| Compound | Space group | Functional | Result |
|---|---|---|---|
| triclinic BaV$_3$O$_8$ | P-1 | r²SCAN+U | isochoric heat capacity (50 K) 44 J/(mol K); isochoric heat capacity (100 K) 103 J/(mol K); isochoric heat capacity (200 K) 180 J/(mol K); isochoric heat capacity (298 K) 222 J/(mol K); isochoric heat capacity (600 K) 272 J/(mol K); isochoric heat capacity (1000 K) 289 J/(mol K) |
| tetragonal MoO(PO$_4$) | P4/n | r²SCAN+U+rVV10 | vibrational entropy (50 K) 4.9 J/(mol K); vibrational entropy (100 K) 22.4 J/(mol K); vibrational entropy (200 K) 67.2 J/(mol K); vibrational entropy (298 K) 107.1 J/(mol K); vibrational entropy (600 K) 200.2 J/(mol K); vibrational entropy (1000 K) 280.7 J/(mol K) |
| tetragonal HfNb$_2$Mo | P4/mmm | PBEsol+DMFT | electronic heat capacity coefficient γ 13.312 mJ/(mol K²) |
| Ti2GeN | P63/mmc | r²SCAN+DMFT at 600 K with a fixed double counting | magnetic ions' share of the states at the poorer edge of the gap by DMFT, taken as 0 if there is no gap or a wide band sets it 0.00 %; electronic heat capacity coefficient by DMFT 5.28 mJ/(mol K²) |